{"compound": "lead mercury ruthenium oxide Pb3HgRu4O14", "space_group": "R-3m, No. 166", "method": "r²SCAN", "unit cell volume (hexagonal axes, 66 atoms) [Å³]": 823.0}
{"compound": "ScPt2Ni", "space_group": "Cmmm", "method": "r²SCAN+rVV10", "unit cell volume [Å³]": 116.7, "number of formula units Z": 2}
{"compound": "La-Zn-In compound La2Zn2In", "space_group": "P4/mbm, No. 127", "method": "r²SCAN+SOC", "unit-cell volume (Z = 2) [Å³]": 255.8, "volume per atom [Å³]": 25.58}
{"compound": "ordered Cd0.5Hg0.5Te", "space_group": "P4/mmm, No. 123", "method": "PBEsol", "unit cell volume [Å³]": 108.4, "number of atoms in the cell": 4, "volume per atom [Å³]": 27.11}
{"compound": "Y-Pt-Cu compound Y4Pt3Cu", "space_group": "Pm, No. 6", "method": "r²SCAN", "cell volume V (8 atoms) [Å³]": 175.9}
{"compound": "Ru7RhNi2", "space_group": "P3m1", "method": "PBEsol", "volume of the conventional unit cell (Z = 1) [Å³]": 128.6}
{"compound": "Cs2SnBr2I4", "space_group": "Imm2", "method": "PBE", "conventional cell volume (18 atoms) [Å³]": 828.6}
{"compound": "Sc6Si2C", "space_group": "Fm-3m, No. 225", "method": "r²SCAN", "volume of the unit cell [Å³]": 672.8, "number of atoms in the cell": 36}
{"compound": "Ba2CaY2C3", "space_group": "P21/m", "method": "r²SCAN", "cell volume V [Å³]": 4931, "number of formula units Z": 20, "volume per atom [Å³]": 30.82}
{"compound": "Ti-Ir-In compound TiIr2In", "space_group": "I4/mmm, No. 139", "method": "LDA", "volume of the unit cell (8 atoms) [Å³]": 121.6}
{"compound": "Pd3Bi", "space_group": "Pmma", "method": "r²SCAN+rVV10", "volume of the unit cell [Å³]": 272.0, "number of formula units Z": 4}
{"compound": "lithium thallium molybdenum oxide LiTl3Mo2O8", "space_group": "P63mc, No. 186", "method": "HSE06", "volume of the unit cell (28 atoms) [Å³]": 511.6}